Computed values

compound & space group & functional & result \\
\hline
V$_2$Ni$_3$B$_2$ & Cmmm, orthorhombic & r2SCAN & free-carrier plasma energy without interband screening 3.61 eV; unscreened plasma energy (minimum over polarisation directions) 2.29 eV; ħω of the lowest plasmon 11.90 eV; plasmonic quality factor −ε$_1$/ε$_2$ at 633 nm 0.13; solar absorptance α$_s$ (opaque) 36 %; luminous transmittance of a 10 nm thick film 19 % \\
BiHfTe & R$\bar{3}$m, rhombohedral & r²SCAN+rVV10 & free-carrier plasma energy without interband screening 4.13 eV; unscreened plasma energy (minimum over polarisation directions) 1.89 eV; ħω of the lowest plasmon 17.01 eV; plasmonic quality factor −ε$_1$/ε$_2$ at 633 nm 0.13; solar absorptance α$_s$ (opaque) 47 %; luminous transmittance of a 10 nm thick film 35 % \\
MgIr$_2$Ga$_2$ & P4/mbm, tetragonal & r2SCAN & free-carrier plasma energy without interband screening 4.96 eV; ħω of the lowest plasmon 19.75 eV; plasmonic quality factor −ε$_1$/ε$_2$ at 633 nm 0.01; solar absorptance α$_s$ (opaque) 45 %; luminous transmittance of a 10 nm thick film 28 %; width of the hyperbolic region 0.00 eV \\
Ta$_5$Si$_3$B & P6$_3$/mcm, hexagonal & r2SCAN & free-carrier plasma energy without interband screening 3.71 eV; unscreened plasma energy (minimum over polarisation directions) 3.47 eV; ħω of the lowest plasmon 21.48 eV; solar absorptance α$_s$ (opaque) 41 %; luminous transmittance of a 10 nm thick film 22 %; width of the hyperbolic region 0.00 eV \\